Simulation summary

1. sodium bismuth titanate (Amm2, no. 38): DFT (r2SCAN) volume of the conventional unit cell (Z = 4) 477.6 Å³, volume per atom 11.94 Å³
2. Sc2Te3 (R-3m): MACE-MPA-0+D3(BJ) (machine-learned potential) unit cell volume (hexagonal axes, 15 atoms) 423.0 Å³
3. antiperovskite PtCr3N: MACE-MPA-0 (machine-learned potential) unit cell volume (Z = 1) 56.08 Å³
4. AuLaBaO4 (I4mm, no. 107): hybrid DFT (HSE06) conventional cell volume 226.5 Å³, number of atoms in the cell 14
5. 3R-RhAgO2: DFT (r2SCAN) cell volume V (hexagonal axes, Z = 3) 153.0 Å³
6. SiBi3O7 (C2221): SevenNet-l3i5 (machine-learned potential) cell volume 597.3 Å³, number of formula units Z 4, volume per atom 13.57 Å³
7. HfTiO4 (I41/a): DFT-PBE unit-cell volume 261.4 Å³, number of atoms in the cell 24
8. GeSi3O8 (Cmmm, no. 65): rigid-ion Morse (force field) unit cell volume 206.7 Å³, number of atoms in the cell 24
9. Al3Cu (Pm-3m): WC volume of the conventional unit cell 59.35 Å³, number of formula units Z 1
10. Cu2AgAsS4 (Pmn2_1, no. 31): hybrid DFT (HSE06) cell volume V (16 atoms) 317.3 Å³
11. AgMgCa (I4mm, no. 107): DFT (r2SCAN) cell volume (6 atoms) 146.2 Å³
12. PbLiKF6 (P-31c, no. 163): DFT (r2SCAN) unit-cell volume (18 atoms) 293.8 Å³
13. W3VCN3 (P-6m2, no. 187): BEEF-vdW unit cell volume 80.30 Å³, number of atoms in the cell 8
14. ScBr2I (P6_3/mmc, no. 194): DFT-PBEsol unit cell volume (8 atoms) 246.4 Å³, volume per atom 30.80 Å³
15. Ag2KSbSe4 (I-42m, no. 121): MACE-MPA-0 (machine-learned potential) cell volume V (Z = 2) 481.4 Å³, volume per atom 30.09 Å³
16. CsKO2 (C2/c): DFT (r2SCAN) conventional cell volume 366.3 Å³, number of formula units Z 4
17. SnSbSe3 (P2_1/m, no. 11): r2SCAN+rVV10 volume of the unit cell (10 atoms) 267.3 Å³
18. FeTiO3 (R3m, no. 160): DFT-PBE unit cell volume (hexagonal axes) 210.8 Å³, number of atoms in the cell 15
19. Ga4PSb3 (Cm, no. 8): hybrid DFT (HSE06) unit-cell volume 426.1 Å³, number of formula units Z 2
20. AlLuSe3 (C2/m, no. 12): DFT-PBE unit cell volume (Z = 4) 490.9 Å³
21. CuNi2Sr2 (P-3m1, no. 164): DFT (r2SCAN) unit cell volume 128.4 Å³, number of formula units Z 1, volume per atom 25.68 Å³
22. AlGaInP3 (P3m1, no. 156): DFT-PBE conventional cell volume (Z = 1) 135.9 Å³
23. Ta4Fe7Si6 (Im-3m): DFT (r2SCAN) unit cell volume 432.5 Å³, number of atoms in the cell 34, volume per atom 12.72 Å³
24. Ni3Ti3GeSi2 (P-6, no. 174): DFT-PBE unit cell volume (9 atoms) 121.4 Å³